Simulation summary

Crystal; Space group; expt.; Functional; ΔHf [eV atom⁻¹]
Cu2Sr13S5; No. 156; -; r²SCAN; -1.2
Na2Be4CP2; I4/mmm; -; r2SCAN+rVV10; -0.3
Fe2Ta; No. 227; Fe2Ta (P63/mmc): formation enthalpy = -57.8 kJ/mol; r²SCAN; -0.1
MnSbO3(OH); P21; -; r²SCAN; -1.6